Computed values

formula	space group	method	longest distance from Co to its first shell of neighbours [Å]
orthorhombic yttrium cobalt ruthenium phosphide Y₂CoRu₃P₄	C222	r²SCAN	2.291